Calculated properties

Nd(BF4)3 [P63/m]
functional: HSE06
remark: 4f levels left out
computed min. direct gap: 10.24 eV

amorphous LaTiYO$_{x}$ (La:Ti:Y = 53:35:12)
functional: r2SCAN+rVV10
remark: a learned potential made the glass
harmonic heat capacity at 500 K: 0.475 J/g·K
harmonic heat capacity at 600 K: 0.488 J/g·K

rhombohedral Li$_{2}$O$_{3}$Re [R$\bar{3}$c]
functional: r2SCAN
Néel temperature: 619 K
T$_{MF}$: 836 K
paramagnetic Curie–Weiss temperature: -812 K
bandwidth of the spin-wave dispersion: 191 meV
maximum magnon velocity v$_{max}$: 68 km/s

tetragonal Co$_{3}$YZr$_{2}$ [P4/mmm]
functional: r2SCAN
electronic density of states at the Fermi level N(E$_{F}$): 0.38 per eV per atom